Computed values

Within r2SCAN+U, Mn3GeO6 (R3, no. 146) is found to have a net magnetic moment of 3.0 μB/formula unit.
Within DFT-r2SCAN, In2(BF4)F (C2/m, no. 12) is found to have a net magnetic moment of 0.00 μB/formula unit.
LiSi2P3 (Cc) was studied in r2SCAN+rVV10, where its net magnetic moment equals 0.00 μB/formula unit.
Within DFT-r2SCAN, B2 TiRu is found to have a net magnetic moment of 0.00 μB/formula unit.
gallium antimonate (Cmmm, no. 65) was studied in DFT-r2SCAN, where its net magnetic moment equals 0.00 μB/formula unit.
Ga2Hf5N3 (R-3m, no. 166) was studied in DFT-r2SCAN, where its net magnetic moment equals 0.00 μB/formula unit.
AgMnSbBr6 (Pnn2, no. 34) was studied in r2SCAN+U, where its net magnetic moment equals 0.00 μB/formula unit.
Within r2SCAN+U+rVV10, Cs4Ni3PdCl12 (Im-3m, no. 229) is found to have a net magnetic moment of 0.00 μB/formula unit.
Gd3YCu2O8 (Amm2, no. 38) was studied in DFT-r2SCAN (remark: another spin order may be lower), where its net magnetic moment equals 21.0 μB/formula unit.
Within DFT-r2SCAN, K2Na4Ir2O7 (C2/m) is found to have a net magnetic moment of 0.00 μB/formula unit.
Within r2SCAN+rVV10, Na3MnH6 (R-3, no. 148) (remark: another spin order may be lower) is found to have a net magnetic moment of 2.0 μB/formula unit.
C14 MgIr2 was studied in DFT-r2SCAN, where its net magnetic moment equals 0.00 μB/formula unit.
ScAsTe (Pnma, no. 62) was studied in DFT-r2SCAN, where its net magnetic moment equals 0.00 μB/formula unit.
Within DFT-r2SCAN, CaCo4As12 (Im-3, no. 204) is found to have a net magnetic moment of 1.92 μB/formula unit.
Within rev-vdW-DF2, Ge2Te3 (R-3m, no. 166) is found to have a net magnetic moment of 0.00 μB/formula unit.
Ce2N2Se (P-3m1, no. 164) was studied in DFT-r2SCAN, where its net magnetic moment equals 0.00 μB/formula unit.
BBi (Im-3) was studied in r2SCAN+rVV10, where its net magnetic moment equals 0.00 μB/formula unit.
Within DFT-HSE06, BiAlTeO6 (P312) is found to have a net magnetic moment of 0.00 μB/formula unit.
HfIn (Cmcm, no. 63) was studied in DFT-r2SCAN, where its net magnetic moment equals 0.00 μB/formula unit.
Na2MoO4 (Fd-3m) was studied in DFT-r2SCAN, where its net magnetic moment equals 0.00 μB/formula unit.
HfTiMn2Cu8Ga4 (I4/mmm, no. 139) was studied in DFT-r2SCAN (remark: another spin order may be lower), where its net magnetic moment equals 8.52 μB/formula unit.
CoPd2Ni (Pmm2) was studied in DFT-r2SCAN (remark: another spin order may be lower), where its net magnetic moment equals 3.44 μB/formula unit.
Lu3AlO6 (Cmc21, no. 36) was studied in DFT-HSE06, where its net magnetic moment equals 0.00 μB/formula unit.
Within DFT-HSE06, zinc silicon nitride (P-4m2, no. 115) is found to have a net magnetic moment of 0.00 μB/formula unit.
Within optB86b-vdW, lead cyanamide (R-3m, no. 166) is found to have a net magnetic moment of 0.00 μB/formula unit.
Within OFR2, TaMnIrNi (Pmmm, no. 47) (remark: another spin order may be lower) is found to have a net magnetic moment of 2.15 μB/formula unit.
Fe2CrVO6 (R3, no. 146) was studied in r2SCAN+U, where its net magnetic moment equals 5.0 μB/formula unit.
Within DFT-r2SCAN, zinc cyanamide (P3121, no. 152) is found to have a net magnetic moment of 0.00 μB/formula unit.
(PBrCl3)(I3) (P21/m) was studied in r2SCAN+D4, where its net magnetic moment equals 0.00 μB/formula unit.
Ba2Tl3Ga (Cm, no. 8) was studied in DFT-r2SCAN, where its net magnetic moment equals 0.00 μB/formula unit.
Within DFT-HSE06, LuNpO4 (I41/amd, no. 141) (remark: the magnetic order is undecided) is found to have a net magnetic moment of 0.00 μB/formula unit.
Within DFT-HSE06, CoPt4 (I4/m) is found to have a net magnetic moment of 4.02 μB/formula unit.